KPbSnBr5 [C2/c] by r2SCAN+rVV10 → occupied Sn 5s band centre relative to the VBM -4.83 eV, 5p orbital population per Sn atom (occupied states) 1.5, 4p orbital population per Br atom (occupied states) 5.4, occupied Br 4p band centre relative to the VBM -2.00 eV
AlFeRuZr [F-43m, cubic] by MACE-MPA-0 (machine-learned potential) → lowest zone-centre optic mode frequency (negative when imaginary) 180.7 1/cm
Y2Ir4ZnSi3 [P-4m2] by r2SCAN meta-GGA → density of states at the Fermi level with spin-orbit coupling 0.57 per eV per atom, atomization energy per atom with SOC 5.93 eV per atom
Ba3SiO [C2/m, monoclinic] by r2SCAN+rVV10 → energy above hull (E_hull) 116 meV/atom, cohesive energy 4.20 eV per atom, crystal density 4.21 g/cm^3
AgPtRh2Ba6 [R3, rhombohedral] by r2SCAN meta-GGA → average volume per atom 39.2 Å³/atom
NbZr2Y3N6 [C2/m, monoclinic] by r2SCAN meta-GGA → elastic modulus c11 416 GPa, elastic modulus c12 112 GPa, elastic modulus c13 129 GPa, elastic modulus c22 417 GPa, elastic modulus c23 130 GPa, elastic modulus c33 421 GPa
BeHfC [P63/mmc, hexagonal] by r2SCAN meta-GGA → B0 225 GPa
Chevrel-phase Mo6ThS8 by r2SCAN meta-GGA → valence-band hole effective mass within the ab plane 3.1 m_0, c-axis hole effective mass 0.92 m_0
TaRhCoCd [I-4m2] by WC → average volume per atom 14.7 Å³/atom
Ba8RhAg2 [C2/m] by r2SCAN+rVV10 → saturation magnetisation μ_0M_s 0.016 T, spin polarisation at the Fermi level 8 %
Pt2YCa2 [P4/mbm, tetragonal] by r2SCAN meta-GGA → mean Bader atomic volume of calcium 14.3 Å³, mean Bader atomic volume of yttrium 24.4 Å³, mean Bader atomic volume of platinum 34.2 Å³
Mg2Ca3 [P4/mbm, tetragonal] by r2SCAN meta-GGA (remark: metallic, and in good metals electrons carry most of the heat) → ratio of bulk to shear moduli (K/G) 2.08, longitudinal sound velocity vL 4.94 km/s, transverse sound velocity 2.67 km/s, average acoustic velocity 2.98 km/s, Debye characteristic temperature 272 K, minimal lattice thermal conductivity (k_min) 0.54 W/mK
Zn6Au3Sr2 [P-62m, hexagonal] by r2SCAN meta-GGA → colour parameter L* 88, CIE a* -1, yellowness (b*) 5, C*ab 5
Sr4MoO6 [C2/c] by r2SCAN+U → averaged Sr self-IFC 126 N/m, averaged Mo self-IFC 430 N/m, averaged O self-IFC 135 N/m
MnPt6Al [P4/mmm] by r2SCAN meta-GGA → computed Eg 0.00 eV
SnTiS4 (001) surface [P21/c, monoclinic], 9.1 Å film by r2SCAN+SOC → computed Eg^dir 0.483 eV